Simulation summary

## tetragonal SbVZr [I4/mmm]
HSE06 results
lowest zone-centre optic mode frequency (negative when imaginary): 94.25 1/cm

## tetragonal Ag2InY3 [P4/mmm]
r²SCAN results
volume: 24.8 Å3/atom

## inverse spinel In2MgS4 [Imma]
r²SCAN results
calculated energy band gap: 1.49 eV

## tetragonal NbP2S8 [P-4n2]
r²SCAN results
remark: signs depend on the cell's orientation
piezoelectric polarisation per unit strain, e15: -0.01 C/m²
piezoelectric polarisation per unit strain, e31: -0.05 C/m²

## ErAl2 [Fd-3m], +1.6% biaxial strain in the (001) plane
PBEsol results
calculated density: 6.082 g/cm^3
mean NN distance: 2.918 Å
shortest Er nearest-neighbour distance: 3.223 Å
distance from erbium to the furthest atom in its first coordination sphere: 3.398 Å
relative change in the (001) interplanar spacing: -0.563 %
measured: unstrained ErAl2 (Fd-3m): density 6.203 g/cm³ (X-ray density)

## fcc In, (331) slab
r2SCAN+rVV10 results
specific surface energy: 0.54 J m⁻²
measured: In (I4/mmm): mean surface energy 0.63 J/m² (generally measured just below melting point)

## rhombohedral BiI6Li2Rb [R-3]
r2SCAN+rVV10 shifted to the HSE06 gap results
long-wavelength index of refraction: 2.09
electronic part of the relative permittivity (εel): 4.39
real refractive index (589 nm): 2.23
long-wavelength birefringence: 0.071
birefringence value (Δn) at λ = 589 nm: 0.100
Abbe number: 10

## cubic GaNi2Sc [Fm-3m]
r²SCAN results
average QTAIM charge of Sc: 1.51 e
average QTAIM charge of Ni: -0.70 e
average QTAIM charge of Ga: -0.11 e

## Sc2CuAl3 [Pmm2]
r²SCAN results
NN Cu–Al separation: 2.45 Å
shortest Al–Al distance: 2.58 Å
NN Sc–Al separation: 2.91 Å
NN Sc–Cu separation: 2.95 Å

## melt-quenched amorphous Si0.76P0.24O2.12
r2SCAN+rVV10 results
remark: a learned potential made the glass
minimum thermal conductivity at 300 K (Cahill-Pohl model): 1.0 W/m·K
Cahill–Pohl κ_min in the high-temperature limit: 1.2 W/m·K
compressional wave velocity: 5.57 km s⁻¹
shear wave speed: 3.39 km s⁻¹

## hexagonal Ir6WZr [P-6m2]
r²SCAN results
Fermi-level DOS projected onto Zr 4d orbitals (per eV per Zr atom): 0.11
Fermi-level DOS projected onto W 5d orbitals (per eV per W atom): 0.26
Fermi-level DOS projected onto Ir 5d orbitals (per eV per Ir atom): 0.39

## monoclinic MgO10P2Ti2 [P21/c], Li substituting for Mg (Li_Mg), in the growth regime where the defect forms most readily
r2SCAN with HSE06 band edges results
remark: further charges may be stable
formation energy E_f of the defect with charge 0 for a Fermi level at the top of the valence band: 1.90 eV
formation energy E_f of the defect with charge -1 for a Fermi level at the top of the valence band: 3.13 eV

## Si(001) contacted by Lu
r2SCAN with HSE06 band edges results
n-type Schottky barrier height: 0.13 eV
p-type Schottky barrier height: 0.98 eV

## monoclinic Ca2NiO6W [P21/c]
r2SCAN+U results
11 component of the elastic stiffness tensor in Voigt notation: 256 GPa
12 component of the elastic stiffness tensor in Voigt notation: 117 GPa
13 component of the elastic stiffness tensor in Voigt notation: 105 GPa
22 component of the elastic stiffness tensor in Voigt notation: 258 GPa
23 component of the elastic stiffness tensor in Voigt notation: 110 GPa
33 component of the elastic stiffness tensor in Voigt notation: 267 GPa

## monoclinic CuNb13O33 [C2/m], Cu self-interstitial (Cu_i)
r2SCAN with HSE06 band edges results
remark: further charges may be stable; By its imaginary polar vibration the perfect crystal would distort at 0 K, and these numbers are for the undistorted form
trap level Et − Ev (2+/+): 1.93 eV
trap depth Ec − Et (2+/+): 0.04 eV

## Li2InGaSe4 [I-4]
r2SCAN+rVV10 results
E_form: -1.03 eV atom⁻¹

## GaAlP2 [P63mc], carriers: holes
PBEsol, with HSE06's band energies results
full-matrix-element hole mobility along the axis where it is largest: 160 cm2/V·s
in-plane hole mobility (ab plane of a tetragonal, trigonal or hexagonal crystal): 160 cm2/V·s
hole mobility parallel to the c axis of a uniaxial crystal: 110 cm2/V·s
μ(m*_DOS/m0)^(3/2) for holes: 100 cm2/V·s
hole momentum relaxation time: 70 fs
magnitude of the Seebeck coefficient at a hole concentration of 10¹⁸ cm⁻³ in that model: 440 μV/K

## triclinic RbSb2Se4 [P-1]
an optimally tuned hybrid (PBE-based) results
short-range HFX fraction αSR (tuned): 29.0 %
⟨r²⟩ − ⟨r⟩² of the Wannier function used for tuning: 2.40 Å²

## V2OF5 [P1]
r2SCAN+U results
hole effective mass mh* at 15° from [010]: 7.0 m₀
effective mass of holes at 15° to the bc-plane normal: 15 m₀

## monoclinic Br6CuKTi [C2]
r2SCAN+rVV10 results
energy above the convex hull: 55 meV per atom
atomization energy per atom: 3.33 eV atom⁻¹
calculated density: 3.83 g/cm^3

## monoclinic AlAu5 [C2/m]
r²SCAN results
46 component of the elastic stiffness tensor in Voigt notation: 1.1 GPa

## tetragonal Br6InRb2V [I4/m]
r2SCAN+U+rVV10 results
E_form: -1.38 eV atom⁻¹

## trigonal CdF6SrZn [P312]
r²SCAN results
lowest zone-centre optic mode frequency (negative when imaginary): 55.28 1/cm
mean electronic dielectric constant ε∞: 2.204
n∞ (orientational average): 1.485

## tetragonal Ge6La2Mn6Sr [I4/mmm]
r²SCAN results
density of states at the Fermi energy: 0.44 per eV per atom

## monoclinic B16InW15 [C2]
r²SCAN results
shear modulus: 175 GPa
elastic modulus: 448 GPa

## orthorhombic Hf5Mg3 [Pmm2]
r²SCAN results
calculated energy band gap: 0.00 eV

## melt-quenched amorphous Al0.46K0.25Si0.16Sr0.13O1.265
r2SCAN+rVV10 results
remark: a learned potential made the glass; this method failed its lab check; its conductivities tend to be low
AF thermal conductivity at 600 K: 0.808 W/m·K

## triclinic MnNbO3 [P-1]
r2SCAN+U results
magnetization M: 0.00 μB per atom

## VNb5 [Cmmm], at 7.5 GPa
PBEsol results
density of electronic states g(E) within roughly 0.2 eV on either side of the Fermi level: 1.504 states/eV per atom

## monoclinic CN2Sc6 [C2/m]
r²SCAN results
calculated density: 3.47 g/cm^3
decomposition energy ΔEd (compound minus competing phases): 22 meV per atom
atomization energy per atom: 5.74 eV atom⁻¹
density of states at the Fermi level: 0.54 per eV per atom

## tetragonal AuPdSi2Y [I-4m2]
PBEsol + spin-orbit coupling results
superconducting transition temperature for μ* = 0.10: 0.13 K
superconducting transition temperature for μ* = 0.16: 0.00 K

## CuNiSbS3 [P212121], Sb on Ni's site, in the growth that favours it most
r2SCAN with HSE06 band edges results
remark: further charges may be stable
formation energy ΔEf with the Fermi level at the center of the bandgap: 1.09 eV